Computed values

[PBEsol, for the best-conducting or the mean polarisation] CaMgCd (space group P4/nmm), wavelength: 1000, thickness: 10: lowest plasmon resonance energy (max-conductivity or avg. polarization) = 8.47 eV
[PBEsol, for the best-conducting or the mean polarisation] MgPtIn (space group F-43m), wavelength: 633, thickness: 10 (remark: above a zero of ε1 at 3.57 eV that is too damped to count): lowest plasmon resonance energy (max-conductivity or avg. polarization) = 6.55 eV
[r2SCAN+rVV10, for the best-conducting or the mean polarisation] FO3Ti2 (space group P4/mmm): lowest plasmon resonance energy (max-conductivity or avg. polarization) = 2.13 eV
[r2SCAN+rVV10, for the best-conducting or the mean polarisation] ordered Ta0.5Nb0.5NBr (space group Pmm2): lowest plasmon resonance energy (max-conductivity or avg. polarization) = 2.61 eV
[PBE, for the best-conducting or the mean polarisation] LiThCu4 (space group F-43m), wavelength: 633, thickness: 10: lowest plasmon resonance energy (max-conductivity or avg. polarization) = 10.23 eV
[r2SCAN, for the best-conducting or the mean polarisation] AlC4Ta5 (space group R-3m): lowest plasmon resonance energy (max-conductivity or avg. polarization) = 23.54 eV
[PBE, for the best-conducting or the mean polarisation] BrCY (space group C2/m), wavelength: 633, thickness: 10: lowest plasmon resonance energy (max-conductivity or avg. polarization) = 2.36 eV
[r2SCAN, for the best-conducting or the mean polarisation] niobium(IV) oxide (space group I41/amd): lowest plasmon resonance energy (max-conductivity or avg. polarization) = 2.66 eV